Compound  Symmetry  Theory  Electron density-of-states effective mass [mₑ]  Nc at 300 K [per cm³]  Energy distance to the next-lowest conduction band with the same spin orientation [eV]  Hole mass [mₑ]  Valence band DOS mass [mₑ]  NV (300 K) [per cm³]
Ru2Cu3LiO6  C2/m, no. 12  r²SCAN  13  1.2e+21  0.00  5.2  12  1.1e+21